{"formula": "In2Se3-tet/SnSb₂Te₄ bilayer", "xc": "r²SCAN+rVV10", "binding energy [meV/Å²]": 13.29, "spacing [Å]": 3.59, "interface dipole [eV]": 0.008}
{"formula": "Ba3Sr4Au2", "sg": "C2/m", "xc": "DFT (r2SCAN)", "formation energy [eV/atom]": -0.36}
{"formula": "orthorhombic CoFe₅Ti₆", "sg": "Cmmm", "xc": "DFT (r2SCAN)", "site moments (Co) [μB]": 1.22}
{"formula": "trigonal InYCa", "sg": "P3m1", "xc": "DFT (r2SCAN)", "colour CIELAB (L*)": 74, "colour CIELAB (a*)": 1, "colour CIELAB (b*)": 5, "colour CIELAB (C*)": 5}